Computed values

With r2SCAN, we obtain for CsFe2O4 (I-4, #82) a volume of the conventional unit cell of 267.0 Å³, a number of atoms in the cell of 14 and a volume per atom of 19.07 Å³.

Calculations on NiAl2 (P-3m1) with LDA yield a volume of the conventional unit cell (Z = 1) of 38.75 Å³ and a volume per atom of 12.92 Å³.

Calculations on PbSb2O6-type manganese antimonate with r2SCAN+U yield a volume of the conventional unit cell of 110.0 Å³ and a number of formula units Z of 1.

Calculations on InGaCuO4 (R3m, #160) with MACE-MPA-0 (machine-learned potential) yield a volume of the conventional unit cell (hexagonal axes, Z = 3) of 252.9 Å³.

Calculations on Cr2SiO5 (Cmc21) with PBE+U yield a volume of the conventional unit cell of 395.2 Å³ and a number of formula units Z of 4.

Calculations on ZrCoNi2P (Pmmn) with r2SCAN+rVV10 yield a volume of the conventional unit cell (Z = 16) of 1037 Å³ and a volume per atom of 12.96 Å³.

With MACE-MPA-0 (machine-learned potential), we obtain for Cd5SSeTe3 (R3m, #160) a volume of the conventional unit cell (hexagonal axes) of 998.2 Å³ and a number of formula units Z of 3.

Calculations on ScNaSnS4 (Imma) with HISS yield a volume of the conventional unit cell (28 atoms) of 646.1 Å³.